HSE06+D3 predicts that trigonal Ga$_{15}$CuS$_{16}$ (P3m1, No. 156) has a unit cell volume (Z = 1) of 664.6 Å³.
MACE-MPA-0 (machine-learned potential) gives tetragonal AlTiSc$_2$C (P4/mmm, No. 123) a unit cell volume of 84.54 Å³ and a number of formula units Z of 1.
r2SCAN+D4 predicts that monoclinic N$_2$S$_3$O$_2$ (C2/c, No. 15) has a unit cell volume (28 atoms) of 488.3 Å³ and a volume per atom of 17.44 Å³.
r²SCAN predicts that hexagonal IrOs$_4$Ru$_2$ (P6$_3$/mmc, No. 194) has a unit cell volume of 194.6 Å³ and a number of formula units Z of 2.
GGA-PBEsol predicts that Ti3Ag (P4/nmm) has a unit cell volume of 132.8 Å³ and a number of atoms in the cell of 8.
r²SCAN gives monoclinic PtSb (P2$_1$/m, No. 11) a unit cell volume of 80.04 Å³ and a number of formula units Z of 2.
r²SCAN gives tetragonal Ta$_2$CaSrO$_6$ (I-42m, No. 121) a unit cell volume of 254.4 Å³ and a number of atoms in the cell of 20.
GGA-PBEsol predicts that Ba3MnBi2O9 (P-3m1) has a unit cell volume of 218.6 Å³ and a number of formula units Z of 1.